formula; symmetry; theory; result
Zr2Ba3S7; I4/mmm, no. 139; PET-MAD-S 1.6 (machine-learned potential); "volume of the conventional unit cell 645.6 Å³; number of formula units Z 2"
Ni3LiO4; C2/m, no. 12; r²SCAN+U; "volume of the conventional unit cell 141.3 Å³; number of atoms in the cell 16"
GaY2LaO6; Cc, no. 9; r²SCAN; "volume of the conventional unit cell 563.2 Å³; number of atoms in the cell 40; volume per atom 14.08 Å³"
Ti2Fe4O9; Cc, no. 9; r²SCAN; volume of the conventional unit cell (60 atoms) 612.6 Å³
WNbAgO6; F-43m, no. 216; r²SCAN+U; volume of the conventional unit cell (Z = 4) 469.1 Å³
AgLi2NaI4; Ama2, no. 40; PET-MAD-S 1.6+D3(BJ) (machine-learned potential); "volume of the conventional unit cell 1109 Å³; number of atoms in the cell 32"
Ga4Ir3La2Mg; P-4m2, no. 115; PET-OMAD-S (machine-learned potential); "volume of the conventional unit cell 191.3 Å³; number of atoms in the cell 10"
TaNiB; Cmcm; r²SCAN; "volume of the conventional unit cell 132.1 Å³; number of atoms in the cell 12"